Simulation summary

formula  space group  method  ωp [eV]  rms Fermi velocity ⟨v_F²⟩^(1/2) [×10⁵ m/s]  λ × ρ0 [×10⁻¹⁶ Ω m²]  lowest free-carrier plasma energy [eV]  largest principal plasma frequency [eV]  product of bulk resistivity and mean free path (ρ0λ) along the optimal axis [×10⁻¹⁶ Ω m²]
La₂MgPt₂Al₃  Cm  r²SCAN  3.29  3.29  17.3  2.74  3.78  14.1